Calculated properties

r2SCAN+U+rVV10 gives rubidium lead manganese bromide (RbPbMnBr$_5$) (#15) a nearest-neighbour Mn–Br distance of 2.51 Å, a nearest-neighbour Pb–Br distance of 2.91 Å and a nearest-neighbour Rb–Br distance of 3.32 Å.

DFT (r2SCAN) predicts that titanium nickel arsenide (Ti$_3$Ni$_4$As$_4$) (#6) has a nearest-neighbour Ni–As distance of 2.31 Å and a nearest-neighbour Ti–As distance of 2.49 Å.

DFT (r2SCAN) gives palladium gallium phosphide (Pd$_8$Ga$_2$P) (#12) a nearest-neighbour Pd–P distance of 2.34 Å and a nearest-neighbour Pd–Ga distance of 2.47 Å.

r2SCAN+rVV10 gives C$_{12}$H$_{12}$CoN$_{10}$O$_2$S$_2$ (#14) a nearest-neighbour O–H distance of 0.98 Å, a nearest-neighbour C–H distance of 1.08 Å, a nearest-neighbour C–N distance of 1.18 Å, a nearest-neighbour C–S distance of 1.62 Å and a nearest-neighbour Co–N distance of 2.04 Å.

DFT (r2SCAN) predicts that lithium lanthanum silicide (Li$_2$La$_2$Si$_3$) (#63) has a d$_{NN}$(Si–Si) of 2.38 Å, a d$_{NN}$(Li–Li) of 2.63 Å, a nearest-neighbour Li–Si distance of 2.66 Å, a nearest-neighbour La–Si distance of 3.15 Å and a nearest-neighbour Li–La distance of 3.15 Å.

DFT (r2SCAN) predicts that barium copper vanadium sulfide (BaCuVS$_3$) (#63) has a nearest-neighbour Cu–S distance of 2.27 Å, a nearest-neighbour V–S distance of 2.51 Å and a nearest-neighbour Ba–S distance of 3.14 Å.

DFT (r2SCAN) predicts that scandium zirconium manganese telluride (Sc$_3$Zr$_3$MnTe$_2$) (#189) has a nearest-neighbour Zr–Mn distance of 2.66 Å, a nearest-neighbour Zr–Te distance of 3.03 Å and a nearest-neighbour Sc–Te distance of 3.06 Å.

DFT (r2SCAN) gives La$_3$Co$_2$Sn$_7$ intermetallic (#65) a nearest-neighbour Co–Sn distance of 2.50 Å and a nearest-neighbour La–Sn distance of 3.27 Å.

r2SCAN+rVV10 predicts that TlSbSiSe$_4$ (#11) has a nearest-neighbour Si–Se distance of 2.22 Å, a nearest-neighbour Sb–Se distance of 2.68 Å and a nearest-neighbour Tl–Se distance of 3.23 Å.

DFT (r2SCAN) gives Cu2AsSeS2 (Cmc21) a nearest-neighbour Cu–S distance of 2.26 Å, a nearest-neighbour As–S distance of 2.31 Å and a nearest-neighbour As–Se distance of 2.38 Å.

r2SCAN+U+rVV10 gives copper uranium bromide (CuUBr$_6$) (#5) a nearest-neighbour Cu–Br distance of 2.45 Å and a nearest-neighbour U–Br distance of 2.65 Å.

DFT (r2SCAN) gives Au$_5$Al$_3$ intermetallic (#123) a nearest-neighbour Au–Al distance of 2.71 Å and a d$_{NN}$(Au–Au) of 2.72 Å.

DFT (r2SCAN) predicts that BaMg$_8$Ag$_4$ intermetallic (#139) has a d$_{NN}$(Ag–Ag) of 2.84 Å, a nearest-neighbour Mg–Ag distance of 2.90 Å, a d$_{NN}$(Mg–Mg) of 3.02 Å and a nearest-neighbour Ba–Mg distance of 3.52 Å.

r2SCAN+rVV10 gives BaCuScTe2S (Cmcm) a nearest-neighbour Cu–S distance of 2.36 Å, a nearest-neighbour Cu–Te distance of 2.60 Å, a nearest-neighbour Sc–S distance of 2.72 Å and a nearest-neighbour Ba–S distance of 3.21 Å.

DFT (r2SCAN) predicts that YHfNi$_2$ intermetallic (#123) has a nearest-neighbour Hf–Ni distance of 2.66 Å and a nearest-neighbour Y–Ni distance of 3.02 Å.

DFT (r2SCAN) predicts that Hf$_2$Pd$_3$CuAl$_2$ intermetallic (#156) has a nearest-neighbour Pd–Al distance of 2.54 Å, a nearest-neighbour Cu–Al distance of 2.55 Å, a nearest-neighbour Hf–Pd distance of 2.75 Å and a nearest-neighbour Hf–Cu distance of 2.79 Å.